DFT results

Calculations on BaBe2(BO3)2 (C2, no. 5) with r²SCAN yield a net magnetic moment of 0.00 μB/formula unit.

With r²SCAN, we obtain for Sr3AlP3 (Cmce) a magnetic moment of 0.00 μB/formula unit.

Calculations on SrLaAgS3 (Pnma, no. 62) with r²SCAN yield a total magnetic moment of 0.00 μB per formula unit.

With r²SCAN, we obtain for Mn2OSe (Fdd2) a net moment of 0.00 μB/formula unit.

Calculations on rock salt europium sulfide with BEEF-vdW yield a total spin moment of 7.0 μB per formula unit.

Calculations on Ca3Hf5O3N5 (P4/mmm, no. 123) with r²SCAN yield a net magnetic moment of 0.00 μB per formula unit.

With r²SCAN, we obtain for scheelite-type sodium pertechnetate a magnetic moment of 0.00 μB/formula unit.

With HSE06, we obtain for CaFePC (P4/nmm, no. 129) (remark: another spin order may be lower) a magnetic moment per formula unit of 1.23 μB.

Calculations on HfPd2Co (P4/mmm) with PBEsol+SOC (remark: other calculations of this phase find no net moment) yield a total spin moment of 0.74 μB/formula unit.

Calculations on Ag2WS4 (silver tungsten sulfide) (I-42m, no. 121) with vdW-DF-cx yield a magnetic moment of 0.00 μB per formula unit.

Calculations on HfPd8 (I4/mmm) with r²SCAN yield a total spin moment per formula unit of 0.00 μB.

With r2SCAN+rVV10, we obtain for MgPdTe (F-43m, no. 216) a magnetic moment per formula unit of 0.00 μB.

With r²SCAN, we obtain for PtCo4Al5 (P4/m, no. 83) (remark: another spin order may be lower) a magnetic moment of 1.93 μB per formula unit.

With r²SCAN, we obtain for W3Mo4Co (Im-3m, no. 229) a total magnetic moment of 2.63 μB per formula unit.

With rev-vdW-DF2, we obtain for SrZnOSe (P63mc, no. 186) a magnetic moment of 0.00 μB/formula unit.

With r²SCAN, we obtain for BaGe2S5 (Fd-3m, no. 227) a total magnetic moment of 0.00 μB/formula unit.